DFT-LDA run on chalcopyrite MgSiP2 (space group I-42d) finished: unit-cell volume (16 atoms) = 324.9 Å³
r²SCAN run on SrPd2Ge2 (space group #139) finished: unit-cell volume = 199.2 Å³, number of formula units Z = 2
SOGGA run on Hf2Rh2Zn (space group Immm) finished: unit-cell volume (10 atoms) = 167.9 Å³, volume per atom = 16.79 Å³
r²SCAN run on Nb3Ru2Mo (space group #38) finished: unit-cell volume (Z = 2) = 192.9 Å³
GGA-PBEsol run on BaPdAs (space group #187) finished: unit-cell volume = 75.88 Å³, number of atoms in the cell = 3, volume per atom = 25.29 Å³
GGA-PBE run on CuMnCl4 (space group #65) (remark: doubtful: it relaxed to a cell whose proportions differ from the given one's by over 8%) finished: unit-cell volume (Z = 2) = 274.6 Å³
GGA-PBEsol run on Ti2Ag (space group #139) finished: unit-cell volume (6 atoms) = 99.60 Å³
r²SCAN run on Ni3PdSi4 (space group #25) finished: unit-cell volume = 96.64 Å³, number of formula units Z = 1
r²SCAN run on Zr2Zn16Al (space group R3m) finished: unit-cell volume (hexagonal axes) = 843.0 Å³, number of formula units Z = 3, volume per atom = 14.79 Å³
revTPSS run on cubic cadmium(II) selenide (space group #216) finished: unit-cell volume = 233.0 Å³, number of atoms in the cell = 8
optB88-vdW run on MgZnHg2Te4 (space group I-42m) finished: unit-cell volume = 549.6 Å³, number of formula units Z = 2
r²SCAN run on Na5Co3O8 (space group #12) finished: unit-cell volume = 309.8 Å³, number of atoms in the cell = 32